Compound  Space group  Theory  Result
Hf2TiSSe5  Cm  optB88-vdW  volume of the unit cell (Z = 2) 435.3 Å³; volume per atom 24.19 Å³
Ta3TiRh4  I4/mmm  DFT (r2SCAN)  unit cell volume (Z = 2) 246.8 Å³
LiMnPO4  Pnma  DFT (PBE)  unit cell volume (28 atoms) 309.1 Å³
WPt2Al  P4/mmm  DFT (PBEsol)  unit cell volume (Z = 1) 58.61 Å³
SiGa  I-4m2  DFT (PBEsol)  unit cell volume 67.16 Å³; number of formula units Z 2
Sc3Zn  I4/mmm  DFT (PBEsol)  volume of the conventional unit cell (8 atoms) 163.0 Å³; volume per atom 20.37 Å³
ZnCo2F6  P4_2/mnm  hybrid DFT (HSE06)  unit cell volume (18 atoms) 212.4 Å³
In4GaPAs4  I4mm  PET-OMat-S (machine-learned potential)  cell volume 455.7 Å³; number of formula units Z 2
rocksalt silver bromide  Fm-3m  AM05  cell volume V (8 atoms) 185.8 Å³
BiSbSe4  C2/m  r²SCAN+rVV10  volume of the conventional unit cell 713.0 Å³; number of formula units Z 4; volume per atom 29.71 Å³
NaSbTe2  C2/c  DFT (r2SCAN)  unit cell volume (Z = 4) 534.4 Å³
cadmium fluoride  P3_121  PET-MAD-S 1.6 (machine-learned potential)  unit cell volume 115.5 Å³; number of formula units Z 3
Ho4Zr3O12  P-1  DFT (r2SCAN)  volume of the conventional unit cell 248.1 Å³; number of atoms in the cell 19
WMo  Pmm2  DFT (PBEsol)  unit-cell volume 124.1 Å³; number of formula units Z 4
NiMn12Cl26  P-3  r²SCAN+U+rVV10  unit-cell volume (Z = 1) 864.2 Å³
AuAl4Si  P4/mmm  SCAN+rVV10  unit-cell volume 105.5 Å³; number of atoms in the cell 6
Li4Fe3O7  C2/m  r²SCAN+U  conventional cell volume 243.3 Å³; number of atoms in the cell 28; volume per atom 8.690 Å³
SiGeN2O  P2_1  DFT (r2SCAN)  unit cell volume 128.0 Å³; number of atoms in the cell 10
P2Te3  C2/m  rVV10  volume of the conventional unit cell (Z = 2) 272.9 Å³
delta-AuSn  -  BEEF-vdW  cell volume 99.60 Å³; number of atoms in the cell 4
Ta4Ge3P  R-3m  hybrid DFT (HSE06)  unit cell volume (hexagonal axes, Z = 3) 414.8 Å³; volume per atom 17.28 Å³
Y3Sc2Al2N7  I4/mmm  r²SCAN+D3(BJ)  unit cell volume 339.9 Å³; number of atoms in the cell 28
Li8TiO6  R-3  DFT (r2SCAN)  volume of the unit cell (hexagonal axes, 45 atoms) 367.6 Å³
Ni3In2Bi  P6/mmm  AM05  unit cell volume 103.8 Å³; number of formula units Z 1; volume per atom 17.31 Å³
titanium dioxide  P4_2nm  MACE-MPA-0 (machine-learned potential)  unit cell volume (Z = 2) 64.45 Å³
SnGe3STeSe2  Aem2  DFT (PBEsol)  cell volume (32 atoms) 752.3 Å³
LiY2H6  Immm  DFT (r2SCAN)  conventional cell volume 205.2 Å³; number of formula units Z 2
Ba2Co4O7Cl  P-1  r²SCAN+U  unit cell volume (28 atoms) 433.2 Å³; volume per atom 15.47 Å³
monoclinic CaGe2O5  -  MACE-MPA-0 (machine-learned potential)  unit cell volume (32 atoms) 380.6 Å³
ZrPd2P2  P-3m1  MS-B86bl  conventional cell volume 82.21 Å³; number of atoms in the cell 5; volume per atom 16.44 Å³
Ca6MgGa5  Cmmm  DFT (r2SCAN)  conventional cell volume 602.4 Å³; number of atoms in the cell 24
Ag5Pd  R32  hybrid DFT (HSE06)  unit-cell volume (hexagonal axes, Z = 3) 309.8 Å³